formula, space group, theory, result
triclinic C12H8ClNO2S2, P-1, r2SCAN+rVV10, unit cell volume (52 atoms) 585.0 Å³; volume per atom 11.25 Å³
trigonal ordered HgS0.5Se0.5, P3m1, PBE, unit cell volume (4 atoms) 115.7 Å³
orthorhombic RuGdO3, Cmcm, r²SCAN, unit cell volume (20 atoms) 229.2 Å³
cubic RhYTe, F-43m, TM, unit cell volume (12 atoms) 269.4 Å³